First-principles data

galena (PbS) [Fm-3m] / DFT-LDA (remark: doubtful) / Grüneisen parameter at 300 K 2.149 [measured: Grüneisen parameter = 2 (NaCl type)]